First-principles data

PBEsol predicts that Nb6RuSn [Pm-3, no. 200] has a ΔH_f of -0.19 eV/atom.
r2SCAN predicts that Mg3IrAg [Cmcm] has a free-carrier plasma frequency of 5.25 eV, a Fermi velocity v_F (rms) of 7.32 ×10⁵ m/s, an interconnect figure of merit ρλ of 14.0 ×10⁻¹⁶ Ω m², a lowest plasma frequency ω_p of 4.51 eV, a max. plasma freq. of 5.61 eV and a product of resistivity and electron mean free path along the most favourable axis of 11.9 ×10⁻¹⁶ Ω m².
PBEsol gives Pt3Se2 [R32, no. 155] an elastic constant C33 of 224.9 GPa, an elastic constant C44 of 14.47 GPa, a ν_VRH of 0.404, a longitudinal sound velocity v_l (polycrystalline) of 3.636 km/s, a polycrystalline shear wave velocity of 1.459 km/s and a Debye temperature (elastic) of 186.1 K.
r2SCAN gives Li2CeHgSe4 [P2/m, no. 10] a CBM effective mass of 40.00 mₑ.
r2SCAN predicts that ordered CuGaSe1.5S0.5 [C2, no. 5] (at 600 K) has a median mean free path of heat-carrying phonons of 75 nm, a median group velocity of heat-carrying phonons of 2.5 km/s and a κ-weighted median phonon relaxation time of 25 ps.
r2SCAN gives Cs3BaMg2H9 [P-3m1, no. 164] a hole effective mass m_h* in the (001) plane of 0.95 mₑ and a m_h* (∥ c) of 1.2 mₑ.
r2SCAN + SOC gives electrons in the conduction band of SiSeS [Ima2, no. 46] a Seebeck coefficient S at T = 900 K and doping concentration 1e+18 cm⁻³ of -656 μV K⁻¹, a Seebeck coefficient S at T = 900 K and doping concentration 1e+19 cm⁻³ of -458 μV K⁻¹, a Seebeck coefficient S at T = 900 K and doping concentration 1e+20 cm⁻³ of -263 μV K⁻¹ and a Seebeck coefficient S at T = 900 K and doping concentration 1e+21 cm⁻³ of -103 μV K⁻¹.
r2SCAN gives Zr2ZnN [P63/mmc] a free-carrier plasma frequency of 3.76 eV, a Fermi velocity v_F (rms) of 4.85 ×10⁵ m/s, an interconnect figure of merit ρλ of 17.4 ×10⁻¹⁶ Ω m², a lowest plasma frequency ω_p of 2.64 eV, a max. plasma freq. of 4.21 eV and a product of resistivity and electron mean free path along the most favourable axis of 14.1 ×10⁻¹⁶ Ω m².
HSE06 gives the Cd 3d5/2 core level of MgCdTe2 [I-42d] a VBM-referenced binding energy (BE) of 401.92 eV.
HSE12 gives As substituting for Sb in Zr6PtSb2 [P31m] (1 in 12) a density of electronic states g(E) within roughly 0.4 eV on either side of the Fermi level of 0.432 states/eV per atom.
r2SCANh gives Ba3SnN [P21/c] a volume per atom of 33.8 Å3/atom.
r2SCAN gives Ag3CrO4F [P-43m] a CBM effective mass of 2.80 mₑ.